DFT results

r2SCAN run on CrGaMgS4 (space group Imma) finished: magnetic moment = 0.00 μB/atom
r2SCAN run on Cu4RbS3 (space group P4/mmm) finished: elastic constant (C11) = 97.4 GPa, elastic constant (C12) = 17.7 GPa, elastic constant (C13) = 40.8 GPa, elastic constant (C33) = 68.8 GPa, elastic constant (C44) = 23.9 GPa, elastic constant (C66) = 17.6 GPa